Simulation summary

Task: estimate the PBE+D3(BJ) result for CdZnGeO$_{4}$ (Pmma).
Answer: cell volume 169.5 Å³ and number of atoms in the cell 14

Task: estimate the r2SCAN result for HfZrTi$_{2}$As$_{2}$ (Cmcm).
Answer: unit-cell volume 419.2 Å³ and number of formula units Z 4

Q: What does HISS give for HfPdGe$_{2}$ (P4/mmm)?
A: The unit-cell volume (Z = 1) is 66.28 Å³ and the volume per atom is 16.57 Å³.

Q: What does r2SCAN give for CaEu$_{4}$Br$_{4}$F$_{6}$ (I4/mmm)?
A: The conventional cell volume is 600.3 Å³ and the number of atoms in the cell is 30.

Q: What does PBEsol give for Al$_{4}$ZnGa (P4/mmm)?
A: The unit-cell volume (6 atoms) is 95.84 Å³.

Task: estimate the PBEsol result for Tm2Ni4InAl (Pmm2).
Answer: cell volume (8 atoms) 129.0 Å³

Task: estimate the r²SCAN+D4 result for CuSi2P3 (Cm).
Answer: cell volume V (Z = 2) 211.9 Å³ and volume per atom 17.66 Å³

Q: What does r2SCAN give for BaZnBiSb (I4/mmm)?
A: The unit cell volume is 503.1 Å³ and the number of formula units Z is 4.